[mBEEF] Pd3In in Pm-3m, -1.6% uniaxial strain along [110]: average DOS within approximately ±0.2 eV of the Fermi level = 0.771 states/eV per atom, Fermi velocity averaged over the Fermi surface = 3.736 10⁵ m/s, ΔE vs. the undeformed cell = 0.173 meV atom⁻¹, uniaxial stress (tension positive) = -1.762 GPa
[r2SCAN+rVV10] hafnium telluride HfTe₂ in P6₃mc, under biaxial strain of +1% in the (0001) plane: average DOS within approximately ±0.2 eV of the Fermi level = 0.165 states/eV per atom, ΔE vs. the undeformed cell = 1.512 meV atom⁻¹, average in-plane stress (tensile positive) = 0.828 GPa
[DFT (PBEsol)] ReSn₂S₂Se₄ in P3m1: average DOS within approximately ±0.2 eV of the Fermi level = 0.380 states/eV per atom
[r2SCAN meta-GGA] V-Cu compound VCu in P4/mmm, with the lattice vectors of VRh: average DOS within approximately ±0.2 eV of the Fermi level = 1.316 states/eV per atom, Fermi velocity averaged over the Fermi surface = 2.954 10⁵ m/s, c11 = 118.4 GPa, c12 = 123.8 GPa, c13 = 122.3 GPa, c33 = 188.1 GPa